| formula | space group | case | functional | theoretical bandgap energy [eV] | experiment |
|---|---|---|---|---|---|
| Mo$_{2}$GaC | C2/m | - | DFT-HSE06 | 0.00 | Mo2GaC (MAX phase, P63/mmc): band gap 0 eV (a metal, no gap) |
| MnRh$_{2}$Al$_{3}$ | P4/mmm | - | DFT-r2SCAN | 0.00 | - |
| In$_{3}$Mo$_{4}$N$_{8}$ | Pmma | - | DFT-r2SCAN | 0.00 | - |
| BiNiSc$_{2}$O$_{6}$ | R3 | - | r2SCAN+U | 0.42 | - |
| CsNbO$_{3}$ | R3m | - | HSE12 | 5.29 | - |
| TlMnGe2Cl8 | P-1 | - | DFT-HSE06 | 1.57 | - |
| FeMgNpO6 | #163 | - | DFT-HSE06 | 2.66 | - |
| YbCmS$_{3}$ | Cmcm | - | DFT-r2SCAN | 0.00 | - |
| Zr2Cu3Si | R-3m | on the lattice of Zr2Rh3Si | DFT-HSE06 | 0.00 | - |
| LuV0.75P0.25O4 | I41/amd | random alloy | DFT-HSE06 | 4.61 | - |
| Sc$_{3}$Sb$_{2}$Te | - | film with its surfaces parallel to the (010) planes, about 12 Å thick ({110} on the underlying cubic axes), with As for the outermost Sb | SOGGA | 0.00 | - |
| Be$_{4}$SeTe$_{3}$ | P$\bar{4}$m2 | at 2 GPa | LDA (VWN) | 1.75 | - |
| EuInAs | P4/nmm | - | r2SCAN+rVV10 | 0.00 | - |
| cristobalite-type BAsO$_{4}$ | - | +2.4% biaxial strain in the (110) plane | RS-DDH | 8.17 | - |
| MgCuAgSnTe$_{4}$ | P2 | 2 + 2 superlattice | DFT (LDA) | 0.00 | - |
| HfCdZn$_{4}$ | P4/mmm | - | SCAN | 0.00 | - |